DFT results

At the r2SCAN and r2SCAN+rVV10 level, AsCaSbSrZn [Cmc2_1] shows a max. EO coefficient rij of 0.80 pm/V, a largest EO figure of merit n³r of 23.5 pm/V and a maximum electro-optic figure of merit n³r/ε (ε along the field) of 1.37 pm/V.
At the r2SCAN+rVV10 level, neutral H_i in LaPd2Y [P4/mmm] (32-site supercell, all Δμ = 0 relative to the elemental phases) shows a defect formation energy of -0.43 eV.
At the HSE06, on the structure from r2SCAN+U, of the electrons alone, at long wavelengths level, spinel cobalt manganite shows a refractive index of 2.209 and a birefringence δ of 0.295.
According to r2SCAN meta-GGA, Al5Fe4Pd [P4/mmm] has a Fe 3d PDOS at EF (states/eV/Fe atom) of 0.81, a Pd 4d PDOS at EF (states/eV/Pd atom) of 0.16 and an Al 3p PDOS at EF (states/eV/Al atom) of 0.14.
At the r2SCAN+rVV10 level, Br4HgIn [P-1] (keeping the HgGaBr4 lattice) shows a hole effective mass (harmonic mean over directions) of 1.097 m₀.
At the r2SCAN meta-GGA level, Ge2O7Rb6 [P2_1/c] shows a bulk-to-shear modulus ratio of 2.14, a compressional wave velocity of 3.82 km/s, a transverse acoustic velocity of 2.05 km/s, a mean sound velocity vm of 2.29 km/s, a TD of 250 K and a minimum lattice contribution to the thermal conductivity of 0.59 W/(m·K).
At the r2SCAN meta-GGA level, Ca2RhZn2 [Immm] shows an elastic stiffness constant C44 of 14.4 GPa, an elastic stiffness constant C55 of 6.0 GPa and an elastic stiffness constant C66 of 50.0 GPa.
At the HSE06 hybrid DFT level, the Si_Y-Hf_Y associate in bixbyite yttrium oxide shows a metastable ε(2+/+) − Ev of 4.79 eV, a metastable Ec − ε(2+/+) of 0.87 eV, a metastable ε(+/0) − Ev of 3.88 eV and a metastable Ec − ε(+/0) of 1.78 eV.